Computed values

| Crystal | Functional | Remark | Result |
|---|---|---|---|
| Cmcm InVO4(010) on I4/mmm Ba2ZnN2(110) | r2SCAN+rVV10 | - | work of separation W$_{sep}$ 1.09 J/m²; minimum atom–atom distance between film and substrate 2.66 Å; interface dipole 4.29 eV |
| Sn(110)/Si$_3$Ge(210) [diamond structure (310)] | r2SCAN+rVV10 | this method failed a lab check: work of separation | work of separation W$_{sep}$ 1.58 J/m² |
| Te(10$\bar{1}$0)/rhombohedral InSe(0001) | r2SCAN+rVV10 | - | work of separation W$_{sep}$ 0.244 J/m²; minimum atom–atom distance between film and substrate 3.52 Å; interface dipole -0.0989 eV |
| interface between In(101) and N-terminated δ-MoN-structured MoN(11$\bar{2}$0) | r2SCAN+rVV10 | - | work of separation W$_{sep}$ 0.900 J/m²; work of adhesion (lesser of the work of separation and twice the metal surface energy) 0.904 J/m²; θ$_c$ 41.4 degrees; metal–substrate distance 1.59 Å |